Calculated properties

IrRu5 (space group P-6m2) | DFT (r2SCAN) | unit-cell volume (6 atoms) 81.67 Å³
Li2GeS3 (space group Imm2) | PBEsol+D3(BJ) | unit cell volume 231.6 Å³ | number of atoms in the cell 12